Calculated properties

NbReSi (P-62m) | r2SCAN | volume of the unit cell 133.7 Å³ | number of formula units Z 3 | volume per atom 14.85 Å³